Simulation summary

When Sb2Te2S (R-3m, rhombohedral) is calculated with r2SCAN+rVV10, harmonic, at constant volume, the harmonic vibrational heat capacity at 298 K calculated with r2SCAN is 121.5 J/(mol K).

We ran r2SCAN+rVV10, harmonic, at constant volume on MgCdSi2As4 (I-4, tetragonal) and found that its harmonic vibrational heat capacity at 298 K calculated with r2SCAN is 178.4 J/(mol K).